First-principles data

## triclinic Li₂CaMgBr₄Cl₂ [P1, No. 1]
M11 results
calculated smallest direct gap: 10.68 eV